Calculated properties

orthorhombic Ca$_{2}$Al$_{3}$ intermetallic [#43] | r2SCAN | states at the Fermi level per eV per atom of its element (Ca 3d) 0.41 | states at the Fermi level per eV per atom of its element (Al 3p) 0.40
orthorhombic sodium aurate [#63] | MACE-MPA-0 (machine-learned potential) | volume 16 Å³/atom
MnTiVS4 [Cm] | r2SCAN | bulk modulus 74 GPa
rhombohedral Fe$_{6}$Co intermetallic [#148] | r2SCAN | permittivity at 633 nm (ε1) -1.9 | permittivity at 633 nm (ε2) 19